Simulation summary

[r2SCAN+rVV10] monoclinic In₃SbS₆ (#11), (101) slab, outermost layer half a layer of Sb, subsurface 3 S: change in distance of the outermost Sb atoms from the slab midplane on relaxation = -0.21 Å